DFT results

r2SCAN+rVV10 predicts that monoclinic Pt₂ScInTe₅ (space group No. 12) has a cell volume of 1880 Å³ and a number of formula units Z of 8.
r2SCAN gives SrSnO2 (space group Pbca) a unit cell volume (Z = 8) of 594.6 Å³.